DFT results

Formula; Space group; Case; Method; Remark; Result
gallium tin telluride (Ga2SnTe); I-42d; T = 300 K; r2SCAN+rVV10; -; "lattice thermal conductivity (a) 9.7 W/(m K); lattice thermal conductivity (b) 9.7 W/(m K); lattice thermal conductivity (c) 8.5 W/(m K)"
silver nickel arsenide (Ag2Ni3As); R-3m; -; HSE06; -; computed band gap 0.0 eV
germanium-antimony-selenium glass (17 at.% Ge, 8 at.% Sb and 75 at.% Se); -; -; r2SCAN+rVV10; a learned potential made the glass; "density 4.417 g/cm³; Young's modulus 14.900 GPa; mean coordination 2.427; mean bond length 2.425 Å; formation energy -0.122 eV/atom"
YAu5 intermetallic; P-62m; -; PET-OMat-S (machine-learned potential); -; lowest optical phonon at the zone centre (negative if imaginary) 34.40 cm⁻¹
rubidium gallium aluminum bromide (RbGaAl2Br8); R-3; -; r2SCAN+rVV10; -; "energy above hull 9 meV/atom; cohesive energy 3.24 eV/atom; density 3.60 g/cm³"
Y4CBi2; I4/mmm; -; r2SCAN+rVV10; -; "interband ε2 (3 eV) 13; interband ε2 (5 eV) 9.7"
Sc5SbSe5; C2/m; -; r²SCAN; -; energy of formation -1.8 eV per atom
Al2GeO4F2; Pnma; point defect V_Al; r2SCAN with HSE06 band edges; -; "zero phonon line (electron capture at charge -2) 2.53 eV; relaxation energy (electron capture at charge -2) 1.29 eV; mean phonon energy (electron capture at charge -2) 74 meV; lower bound on the Huang Rhys factor (electron capture at charge -2) 17.3; classical barrier to nonradiative capture (electron capture at charge -2) 0.30 eV; emission peak if radiative (electron capture at charge -2) 1.25 eV"
Zr3Cu intermetallic; Imm2; -; r²SCAN; -; "interband ε2 (0.5 eV) 78; interband ε2 (0.75 eV) 63; interband ε2 (1 eV) 52; interband ε2 (1.25 eV) 39; interband ε2 (1.5 eV) 34; interband ε2 (2 eV) 22"
CaAuBi2 intermetallic; I4/mmm; -; r2SCAN+rVV10; -; "unscreened plasma energy of free electrons 4.74 eV; least unscreened plasma energy over polarisations 4.00 eV; lowest plasmon 12.46 eV; plasmonic quality −ε1/ε2 at 633 nm 0.36; sunlight absorbed by an opaque piece 31 %; daylight through a 10 nm film 25 %"
La5Mg4Ga intermetallic; P4/mmm; -; r²SCAN; -; "nearest neighbours (La–Ga) 3.26 Å; nearest neighbours (La–Mg) 3.42 Å"
NbNiCu intermetallic; P6/mmm; -; r²SCAN; -; "field gradient Vzz (Nb) 7.98 ×10²¹ V/m²; field gradient's asymmetry (Nb) 0.00; quadrupole coupling size (Nb) 61.8 MHz; highest NQR line (Nb) 10.3 MHz; field gradient Vzz (Ni) 3.07 ×10²¹ V/m²; field gradient's asymmetry (Ni) 0.00"
vanadium sulfide (V2S3); P-1; -; r²SCAN; -; "states at the Fermi level per eV per atom of its element (V 3d) 0.35; states at the Fermi level per eV per atom of its element (S 3p) 0.099"
palladium telluride (Pd12Te); P-1; -; r²SCAN; -; states at Fermi level with spin-orbit coupling 1.11 per eV per atom
cubic Ag (111)/monoclinic GdTaO4 (010) contact; -; -; r2SCAN+rVV10 with HSE06 band edges; "this method failed a lab check: a barrier's change between two metals on one substrate; 4f levels left out"; "electron barrier 1.13 eV; hole barrier 4.48 eV"
P-6m2 MoP(10-10) on Fd-3m Si(111); -; -; r2SCAN+rVV10; this method failed a lab check: work of separation; work of separation 2.44 J/m²
sodium lithium iridium chloride (NaLi2IrCl8); P-1; -; r2SCAN+rVV10; -; distance to the next valence band of its spin 0.00 eV
CS2; Pnma; -; HSE06+D3; -; "computed smallest direct gap 4.328 eV; hole mass (harmonic mean over directions) 2.136 m_e"
Pt3TeO8; P6_3mc; -; r²SCAN; -; bulk modulus 86 GPa
Ca4AgIn intermetallic; P2_1/m; -; r²SCAN; -; "absorption of a small sphere in water (400 to 700 nm) 44 μm²/μm³; absorption of a small sphere in water (700 to 1350 nm) 6.0 μm²/μm³"
Ca2AgZn7 intermetallic; P-4m2; -; r²SCAN; -; volume 19 Å³ per atom
CrSb2S6; C2/m; -; r2SCAN+rVV10; -; "plasma frequency 1.87 eV; rms Fermi velocity 3.47 ×10⁵ m/s; resistivity times mean free path 51.7 ×10⁻¹⁶ Ω m²; lowest plasma frequency 0.38 eV; highest plasma frequency 2.81 eV; resistivity times mean free path along best axis 24.0 ×10⁻¹⁶ Ω m²"
CaPd5Au6 intermetallic; Cmmm; -; r²SCAN; -; "interband ε2 (3 eV) 12; interband ε2 (5 eV) 5.4"
InAl2BN4; Cm; -; MACE-MPA-0 (machine-learned potential); -; volume 11 Å³ per atom